1. ZnGaON [#29], interstitial H atom: HSE06 transition level above valence band (+1/0) 2.65 eV, transition level below conduction band (+1/0) 0.03 eV
2. ordered Hg0.25Cd0.75Se [#215], Hg on the Cd site: DD-RSH-CAM (remark: further charges may be stable) transition level above valence band (+2/0) 0.00 eV, transition level below conduction band (+2/0) 1.44 eV
3. AgInTeS [#9], Te vacancy: r2SCAN+rVV10 with HSE06 band edges transition level above valence band (+2/0) 0.18 eV, transition level below conduction band (+2/0) 0.97 eV
4. alpha-NaFeO2-type potassium bismuth sulfide, F substitutional on S: r2SCAN+rVV10 with HSE06 band edges transition level above valence band (+1/-1) 1.98 eV, transition level below conduction band (+1/-1) 0.15 eV
5. guanajuatite (bismuth triselenide), F substitutional on Se, 4c (0.22, 0.25, 0.3): HSE06 transition level above valence band (+1/0) 1.53 eV, transition level below conduction band (+1/0) 0.00 eV
6. ordered Hf0.5Zr0.5O2 [#7], pair made of a Ga substitutional on Hf and an Y substitutional on Hf, ordered alloy: PBE0 (remark: the host may rearrange around Ga_Hf–Y_Hf(+1); the host may rearrange around Ga_Hf–Y_Hf(0)) transition level above valence band (+1/0) 1.27 eV
7. Ca2(Se2O5)(SeO3) [#2], O vacancy, Wyckoff site 2i, x = 0.25, y = 0.07, z = 0.96: DD-RSH-CAM (remark: further charges may be stable) transition level above valence band (+2/+1) 2.14 eV, transition level below conduction band (+2/+1) 4.56 eV, transition level above valence band (+1/0) 3.15 eV, transition level below conduction band (+1/0) 3.55 eV
8. quartz-type germanium oxide, O interstitial: DD-RSH-CAM (remark: further charges may be stable) transition level above valence band (+3/+2) 0.87 eV, transition level below conduction band (+3/+2) 7.05 eV, transition level above valence band (+2/0) 3.53 eV, transition level below conduction band (+2/0) 4.40 eV, transition level above valence band (0/-1) 5.54 eV, transition level below conduction band (0/-1) 2.39 eV
9. anhydrous zinc sulfate (ZnSO4) [#62], O interstitial: HSE06 (remark: By its imaginary polar vibration the perfect crystal would distort at 0 K, and these numbers are for the undistorted form) transition level above valence band (+2/+1) 1.11 eV, transition level below conduction band (+2/+1) 5.12 eV, transition level above valence band (+1/0) 1.18 eV, transition level below conduction band (+1/0) 5.05 eV, transition level above valence band (0/-2) 3.49 eV, transition level below conduction band (0/-2) 2.74 eV
10. 2H-copper indium oxide [#194], N substitutional on O: HSE06 (remark: further charges may be stable) transition level above valence band (0/-1) 0.57 eV, transition level below conduction band (0/-1) 1.11 eV
11. TbBi2O4Br [#123], Fe substitutional on Tb: DD-RSH-CAM (remark: 4f levels left out) transition level above valence band (0/-1) 2.37 eV, transition level below conduction band (0/-1) 0.47 eV
12. Lu3B5O12 [Pmna], interstitial O: DD-RSH-CAM transition level above valence band (-1/-2) 5.61 eV, transition level below conduction band (-1/-2) 3.38 eV
13. a-Sn0.3333O0.6667, interstitial Mg atom, site average: r²SCAN (remark: the same calculation in HSE06 failed its lab check; a learned potential made the glass; only 2 of 6 sites gave a value) transition level above valence band (+2/+1) 1.65 eV, transition level above valence band (+1/0) 1.53 eV
14. stannite Cu2CdGeTe4, Al substitutional on Ge: HSE06 transition level above valence band (0/-1) 0.04 eV, transition level below conduction band (0/-1) 0.65 eV
15. cubic double perovskite barium magnesium tungstate, O vacancy: r2SCAN with HSE06 band edges (remark: further charges may be stable) transition level above valence band (+2/+1) 3.18 eV, transition level below conduction band (+2/+1) 1.14 eV, transition level above valence band (+1/0) 4.00 eV
16. Ba2TeSe2 [#139], I substitutional on Se: r2SCAN+rVV10 with HSE06 band edges transition level above valence band (+1/0) 1.07 eV, transition level below conduction band (+1/0) 0.90 eV